Calculated properties

1. Te2Se (P6_3mc): r2SCAN meta-GGA electron-phonon coupling λ with 0.1 holes per atom in r2SCAN 0.62, logarithmic mean energy of the phonons that couple with 0.1 holes per atom in r2SCAN 6.6 meV, superconducting temperature by anisotropic theory with 0.1 holes per atom in r2SCAN 1.8 K, superconducting temperature with 0.1 holes per atom in r2SCAN 1.7 K